## LaAlSn (I41md), neutral Al vacancy, Al-rich
r²SCAN results
defect formation energy (no ionic relaxation): 0.35 eV

## ZnGaInO₄ (P2/m), nearest-neighbor Al_Zn–F_O pair, compositionally ordered alloy
HSE results
remark: shallow levels aren't counted
only stable charge state: 2 e

## Nb₄O₅(100) on Th₃Sb₄(110)
r2SCAN+rVV10 results
minimum atom–atom distance between film and substrate: 2.20 Å
interface dipole potential step ΔV: 0.04 eV

## TlPdTb (P6̄2m)
r²SCAN results
colour parameter L*: 77
CIE 1976 a* coordinate: -2
CIELAB b* (+ yellow, − blue): 6
metric chroma C*ab: 6